Calculated properties

r²SCAN with HSE06 band edges gives Zn-site Pm in ordered ZnTe0.5S0.5 in Cm, #8 (2a site, fractional coordinates 0.74, 0, 0.2, growth limit where the defect forms most readily) a formation energy (charge +1, Fermi level at VBM) of 0.10 eV, a formation energy (charge 0, Fermi level at VBM) of 2.18 eV and a formation energy (charge -1, Fermi level at VBM) of 4.35 eV.

r²SCAN with HSE06 band edges gives a Be-on-Cu antisite in kesterite Cu2BeSnSe4 (Wyckoff position 2c at (0, 0.5, 0.25), growth conditions giving the defect its lowest formation energy) a formation energy (charge +1, Fermi level at VBM) of -0.04 eV and a formation energy (charge 0, Fermi level at VBM) of 1.15 eV.

r²SCAN with HSE06 band edges gives an In interstitial in In6 Mo1 O12 in R-3, #148 (defect formation energy minimized over growth conditions) (remark: further charges may be stable) a formation energy (charge +3, Fermi level at VBM) of -5.20 eV and a formation energy (charge +2, Fermi level at VBM) of -2.51 eV.

r²SCAN with HSE06 band edges predicts that a P monovacancy in P2 S6 Sr2 in P2_1/c, #14 (defect formation energy minimized over growth conditions) (remark: further charges may be stable) has a formation energy (charge +3, Fermi level at VBM) of 0.07 eV, a formation energy (charge +2, Fermi level at VBM) of 0.06 eV, a formation energy (charge +1, Fermi level at VBM) of -0.41 eV, a formation energy (charge 0, Fermi level at VBM) of 2.02 eV and a formation energy (charge -1, Fermi level at VBM) of 4.04 eV.